Calculated properties

At the DFT-r2SCAN level, cubic CmIr$_{2}$ in Fd-3m, No. 227 shows an ε′(633 nm) of -10 and an imaginary part of the dielectric function at 633 nm of 39.